Calculated properties

cubic AlRhY₄ (No. 216) by r²SCAN -> shortest Y–Rh distance 2.80 Å, shortest Al–Al distance 2.96 Å, shortest Y–Al distance 3.31 Å